compound	space group	functional	result	experiment
Co₂TaAl	P4/mmm	DFT-r2SCAN	ΔE_hull 133 meV per atom; crystal binding energy relative to isolated atoms 5.62 eV atom⁻¹; D(EF) 0.36 per eV per atom; bare electronic specific heat coefficient γ 3.40 mJ/(mol K²); crystal density 10.25 g/cc; formation enthalpy with spin-orbit coupling -0.370 eV atom⁻¹	-
TiNi5Sb	P4/mmm	DFT-r2SCAN	ΔE_hull 99 meV per atom; crystal binding energy relative to isolated atoms 4.60 eV atom⁻¹; D(EF) 0.64 per eV per atom; bare electronic specific heat coefficient γ 10.50 mJ/(mol K²); crystal density 8.29 g/cc; formation enthalpy with spin-orbit coupling -0.238 eV atom⁻¹	-
CuS₂BrO₈	C2/m	r2SCAN+rVV10	ΔE_hull 86 meV per atom; crystal binding energy relative to isolated atoms 3.84 eV atom⁻¹; D(EF) 0.26 per eV per atom; bare electronic specific heat coefficient γ 7.4 mJ/(mol K²); crystal density 3.15 g/cc	-
BaAg₄Al₉	I4/mcm	DFT-r2SCAN	ΔE_hull 5 meV per atom; crystal binding energy relative to isolated atoms 3.41 eV atom⁻¹; D(EF) 0.39 per eV per atom; bare electronic specific heat coefficient γ 13.0 mJ/(mol K²); crystal density 5.13 g/cc	-
Ru₂Al	Cmcm	DFT-r2SCAN	ΔE_hull 83 meV per atom; crystal binding energy relative to isolated atoms 5.79 eV atom⁻¹; D(EF) 0.73 per eV per atom; bare electronic specific heat coefficient γ 5.13 mJ/(mol K²); crystal density 9.47 g/cc	-
HfZr₃C₂	P-3m1	DFT-r2SCAN	ΔE_hull 53 meV per atom; crystal binding energy relative to isolated atoms 7.14 eV atom⁻¹; D(EF) 0.55 per eV per atom; bare electronic specific heat coefficient γ 7.80 mJ/(mol K²); crystal density 7.69 g/cc; formation enthalpy with spin-orbit coupling -0.700 eV atom⁻¹	-
CuTa₂Te₄	Pm	DFT-r2SCAN	ΔE_hull 49 meV per atom; crystal binding energy relative to isolated atoms 4.46 eV atom⁻¹; D(EF) 0.42 per eV per atom; bare electronic specific heat coefficient γ 6.86 mJ/(mol K²); crystal density 8.99 g/cc; formation enthalpy with spin-orbit coupling -0.333 eV atom⁻¹	-
Sr4RhI3	P2/c	r2SCAN+rVV10	ΔE_hull 25 meV per atom; crystal binding energy relative to isolated atoms 3.41 eV atom⁻¹; D(EF) 0.36 per eV per atom; bare electronic specific heat coefficient γ 6.72 mJ/(mol K²); crystal density 4.60 g/cc; formation enthalpy with spin-orbit coupling -1.149 eV atom⁻¹	-
Y₃NiIn₅	P-62m	DFT-r2SCAN	ΔE_hull 0.0 meV per atom; crystal binding energy relative to isolated atoms 3.83 eV atom⁻¹; D(EF) 0.29 per eV per atom; bare electronic specific heat coefficient γ 6.03 mJ/(mol K²); crystal density 7.07 g/cc	-
MoIBr3	C2/m	r2SCAN+U+rVV10	ΔE_hull 199 meV per atom; D(EF) 0.51 per eV per atom; bare electronic specific heat coefficient γ 5.95 mJ/(mol K²); crystal density 5.09 g/cc; formation enthalpy with spin-orbit coupling -0.518 eV atom⁻¹	-
Sc₂Ni₆C	P4/mmm	DFT-r2SCAN	ΔE_hull 36 meV per atom; crystal binding energy relative to isolated atoms 5.17 eV atom⁻¹; D(EF) 0.64 per eV per atom; bare electronic specific heat coefficient γ 13.50 mJ/(mol K²); crystal density 7.12 g/cc	-
Mg₂ZrNi	P4mm	DFT-r2SCAN	ΔE_hull 109 meV per atom; crystal binding energy relative to isolated atoms 3.56 eV atom⁻¹; D(EF) 0.66 per eV per atom; bare electronic specific heat coefficient γ 6.20 mJ/(mol K²); crystal density 4.36 g/cc	-
CuMg30VO32	P4/mmm	r2SCAN+U	ΔE_hull 33 meV per atom; D(EF) 0.14 per eV per atom; bare electronic specific heat coefficient γ 21.8 mJ/(mol K²); crystal density 3.77 g/cc	-
Zr₂CP	R-3m	DFT-r2SCAN	ΔE_hull 51 meV per atom; crystal binding energy relative to isolated atoms 6.82 eV atom⁻¹; D(EF) 0.32 per eV per atom; bare electronic specific heat coefficient γ 3.04 mJ/(mol K²); crystal density 5.96 g/cc	-
Ba₂Ag₅In₅	Amm2	DFT-r2SCAN	ΔE_hull 64 meV per atom; crystal binding energy relative to isolated atoms 2.83 eV atom⁻¹; D(EF) 0.39 per eV per atom; bare electronic specific heat coefficient γ 11.0 mJ/(mol K²); crystal density 7.34 g/cc	-
CeRu₂CP	Cmcm	DFT-r2SCAN	ΔE_hull 0.0 meV per atom; crystal binding energy relative to isolated atoms 6.25 eV atom⁻¹; D(EF) 0.42 per eV per atom; bare electronic specific heat coefficient γ 4.95 mJ/(mol K²); crystal density 8.47 g/cc	-
CaFe₄Ge₆	I-42m	DFT-r2SCAN	ΔE_hull 132 meV per atom; crystal binding energy relative to isolated atoms 4.06 eV atom⁻¹; D(EF) 0.40 per eV per atom; bare electronic specific heat coefficient γ 10.3 mJ/(mol K²); crystal density 6.70 g/cc	-
hafnium monoboride (HfB)	Cmcm	DFT-r2SCAN	ΔE_hull 25 meV per atom; crystal binding energy relative to isolated atoms 7.05 eV atom⁻¹; D(EF) 0.39 per eV per atom; bare electronic specific heat coefficient γ 1.86 mJ/(mol K²); crystal density 12.18 g/cc; formation enthalpy with spin-orbit coupling -0.780 eV atom⁻¹	HfB (phase not stated): density 12.405 g/cm³ (X-ray density), formation enthalpy -47 kcal/mol (298 K)
YIrBi	F-43m	r2SCAN+rVV10	ΔE_hull 110 meV per atom; crystal binding energy relative to isolated atoms 5.53 eV atom⁻¹; D(EF) 0.85 per eV per atom; bare electronic specific heat coefficient γ 5.97 mJ/(mol K²); crystal density 11.16 g/cc; formation enthalpy with spin-orbit coupling -0.640 eV atom⁻¹	-
Sc4Ni2PdAg	R-3m	DFT-r2SCAN	ΔE_hull 38 meV per atom; crystal binding energy relative to isolated atoms 4.54 eV atom⁻¹; D(EF) 0.64 per eV per atom; bare electronic specific heat coefficient γ 12.16 mJ/(mol K²); crystal density 6.14 g/cc	-
BaSrAgGe3	Fmmm	DFT-r2SCAN	ΔE_hull 5 meV per atom; crystal binding energy relative to isolated atoms 3.66 eV atom⁻¹; D(EF) 0.14 per eV per atom; bare electronic specific heat coefficient γ 1.98 mJ/(mol K²); crystal density 5.69 g/cc	-
Ca₃Pd₂Sn₃	C2/m	DFT-r2SCAN	ΔE_hull 78 meV per atom; crystal binding energy relative to isolated atoms 3.77 eV atom⁻¹; D(EF) 0.44 per eV per atom; bare electronic specific heat coefficient γ 8.24 mJ/(mol K²); crystal density 5.73 g/cc; formation enthalpy with spin-orbit coupling -0.742 eV atom⁻¹	-
BaIrIn₃	Pm-3m	DFT-r2SCAN	ΔE_hull 51 meV per atom; crystal binding energy relative to isolated atoms 3.71 eV atom⁻¹; D(EF) 0.34 per eV per atom; bare electronic specific heat coefficient γ 3.95 mJ/(mol K²); crystal density 7.98 g/cc; formation enthalpy with spin-orbit coupling -0.442 eV atom⁻¹	-
MgPt₂	Cmcm	DFT-r2SCAN	ΔE_hull 52 meV per atom; crystal binding energy relative to isolated atoms 5.03 eV atom⁻¹; D(EF) 0.44 per eV per atom; bare electronic specific heat coefficient γ 3.15 mJ/(mol K²); crystal density 14.86 g/cc; formation enthalpy with spin-orbit coupling -0.638 eV atom⁻¹	-
half-doped lanthanum strontium manganite (SrLaMn2O6)	Imm2	r2SCAN+U	ΔE_hull 0.0 meV per atom; D(EF) 0.11 per eV per atom; bare electronic specific heat coefficient γ 2.5 mJ/(mol K²); crystal density 6.23 g/cc	La0.5Sr0.5MnO3 (alloy, rhombohedral perovskite, R-3c): density 6.24 g/cm³ (powder XRD Rietveld)
MnPt₁₄Ga	Amm2	DFT-r2SCAN	ΔE_hull 61 meV per atom; crystal binding energy relative to isolated atoms 5.54 eV atom⁻¹; D(EF) 0.93 per eV per atom; bare electronic specific heat coefficient γ 34.9 mJ/(mol K²); crystal density 19.42 g/cc; formation enthalpy with spin-orbit coupling -0.178 eV atom⁻¹	-
Ti₂TaNi₉	P4/mmm	DFT-r2SCAN	ΔE_hull 69 meV per atom; crystal binding energy relative to isolated atoms 5.29 eV atom⁻¹; D(EF) 0.84 per eV per atom; bare electronic specific heat coefficient γ 23.9 mJ/(mol K²); crystal density 9.56 g/cc; formation enthalpy with spin-orbit coupling -0.358 eV atom⁻¹	-
Ti₃FeRu₄	P4/mmm	DFT-r2SCAN	ΔE_hull 12 meV per atom; crystal binding energy relative to isolated atoms 6.11 eV atom⁻¹; D(EF) 0.30 per eV per atom; bare electronic specific heat coefficient γ 5.76 mJ/(mol K²); crystal density 8.87 g/cc	-
SrNi₂Zn₃	Cmcm	DFT-r2SCAN	ΔE_hull 0.0 meV per atom; crystal binding energy relative to isolated atoms 2.85 eV atom⁻¹; D(EF) 0.42 per eV per atom; bare electronic specific heat coefficient γ 5.94 mJ/(mol K²); crystal density 6.59 g/cc	-
MnPd₂Au₂	C2/m	DFT-r2SCAN	ΔE_hull 30 meV per atom; crystal binding energy relative to isolated atoms 3.97 eV atom⁻¹; D(EF) 0.33 per eV per atom; bare electronic specific heat coefficient γ 3.85 mJ/(mol K²); crystal density 13.78 g/cc; formation enthalpy with spin-orbit coupling -0.319 eV atom⁻¹	-
HfNiPdZn	F-43m	DFT-r2SCAN	ΔE_hull 60 meV per atom; crystal binding energy relative to isolated atoms 4.66 eV atom⁻¹; D(EF) 0.54 per eV per atom; bare electronic specific heat coefficient γ 5.08 mJ/(mol K²); crystal density 11.41 g/cc; formation enthalpy with spin-orbit coupling -0.514 eV atom⁻¹	-
NbCoRuIn	F-43m	DFT-r2SCAN	ΔE_hull 49 meV per atom; crystal binding energy relative to isolated atoms 5.17 eV atom⁻¹; D(EF) 0.42 per eV per atom; bare electronic specific heat coefficient γ 3.96 mJ/(mol K²); crystal density 9.90 g/cc	-